DFT results

[DFT-r2SCAN] Fe₄LuP₂ (No. 136): density = 8.10 g/cm³, energy above competing phases = 34 meV/atom, cohesive energy = 4.88 eV/atom, states at Fermi level = 0.54 per eV per atom
[DFT-PBE] FeCuBaF₇ (No. 74): density = 3.94 g/cm³, energy above competing phases = 23 meV/atom, cohesive energy = 4.34 eV/atom, states at Fermi level = 0.40 per eV per atom
[DFT-r2SCAN] AlBaSi (No. 194): density = 3.83 g/cm³, energy above competing phases = -40 meV/atom, cohesive energy = 3.91 eV/atom, states at Fermi level = 0.45 per eV per atom
[DFT-r2SCAN] TiB2 (R-3m): density = 4.12 g/cm³, cohesive energy = 6.41 eV/atom, states at Fermi level = 0.335 per eV per atom [experiment: TiB2 (P6/mmm): cohesive energy = 435 kcal/mol, or 6.29 eV per atom (298 K); TiB2 (hexagonal, P6/mmm): density = 4.52 g/cm³ (theoretical density)]